Calculated properties

RPBE predicts that PtPdNi2Si4 in Pm (+1.5% uniaxial deformation along [010]) has a density of electronic states g(E) within roughly 0.2 eV on either side of the Fermi level of 0.281 states/eV per atom.

WC gives γ-VH2 in Fm-3m a density of electronic states g(E) within roughly 0.2 eV on either side of the Fermi level of 0.456 states/eV per atom, a Fermi-surface average of v_F of 3.534 10⁵ m/s, an unscreened plasma energy averaged over polarisation directions of 5.154 eV and an orientationally averaged ρλ figure of merit of 7.053 10⁻¹⁶ Ω m².

PBEsol predicts that NaAlGa in P4/nmm has a density of electronic states g(E) within roughly 0.2 eV on either side of the Fermi level of 0.381 states/eV per atom, an unscreened plasma energy averaged over polarisation directions of 5.083 eV, an intraband plasma frequency ω_p (E ∥ ab) of 5.745 eV, a c-axis Drude plasma frequency of 3.392 eV, an orientationally averaged ρλ figure of merit of 15.52 10⁻¹⁶ Ω m² and a bulk resistivity × MFP, basal plane of 12.82 10⁻¹⁶ Ω m².

PW91 gives Be in P63/mmc a density of electronic states g(E) within roughly 0.2 eV on either side of the Fermi level of 0.056 states/eV per atom, an unscreened plasma energy averaged over polarisation directions of 5.680 eV, an intraband plasma frequency ω_p (E ∥ ab) of 6.074 eV, a c-axis Drude plasma frequency of 4.796 eV, an orientationally averaged ρλ figure of merit of 19.26 10⁻¹⁶ Ω m² and a bulk resistivity × MFP, basal plane of 17.24 10⁻¹⁶ Ω m².